Computed values

monoclinic CdO4SiZn (Cm, #8)
functional: B3PW91
calculated largest energy gap near the Fermi level: 3.400 eV
calculated energy gap between occupied and unoccupied states: 3.400 eV

tetragonal Mg3Rh4V (P4/mmm, #123), (110) slab, 10.8 Å film
functional: HSE06
electron work function: 4.15 eV